Computed values

Q: What does PBEsol give for B2 CoTi [Pm-3m]?
A: The total spin moment per formula unit is 0.74 μB.

Q: What does r²SCAN give for MgNd2CoCd [P4/mmm] (remark: doubtful: the cell isn't fully relaxed; another spin order may be lower)?
A: The total spin moment per formula unit is 6.78 μB.